Calculated properties

Task: estimate the HSE06 hybrid DFT result for monoclinic PtZn₄Ag₄ (Cm, monoclinic) (remark: doubtful: the cells may differ in a second way, such as a distortion that only some of them made, so their differences needn't come from the stated change).
Answer: density of states within about 0.4 eV of the Fermi level 0.239 states/eV per atom

Task: estimate the r2SCAN meta-GGA result for hexagonal Zr₃Cu₄Si₂ (P-62m, hexagonal).
Answer: highest phonon energy 48 meV

Q: What does r²SCAN with HSE06 band edges give for largely disordered Al on amorphous ZrO2 with 7 O/nm² between them (remark: a learned potential made the glass; doubtful)?
A: The hole barrier is 4.403 eV.

Q: What does PET-MAD-S 1.6 (machine-learned potential) give for In2BiS4 (Imma) (+4.5% uniaxial strain along [010]) (remark: doubtful: it relaxed to a cell whose proportions differ from the given one's by over 8%)?
A: The energy relative to the unstrained cell is 5.756 meV/atom and the uniaxial stress, positive in tension is 1.905 GPa.

Task: estimate the r2SCAN meta-GGA result for hexagonal SrPd₂Au₃ (P6/mmm, hexagonal).
Answer: calculated band gap with spin-orbit coupling 0.00 eV

Task: estimate the r2SCAN meta-GGA result for trigonal HfZr₂N₃ (P-3m1, trigonal).
Answer: daylight through a 10 nm film 63 %, width of hyperbolic range 0.00 eV and mean interband ε2 from 800 to 2500 nm 12

Q: What does r2SCAN meta-GGA give for Ba4MnGa2S6F4 (Cmce) (at 300 K)?
A: The median free path (heat carriers) is 34 nm, the median speed (heat carriers) is 2.2 km/s and the median lifetime (heat carriers) is 13 ps.

Task: estimate the r2SCAN meta-GGA result for ε-zirconium dihydride (I4/mmm, tetragonal).
Answer: mean interband ε2 from 800 to 2500 nm 30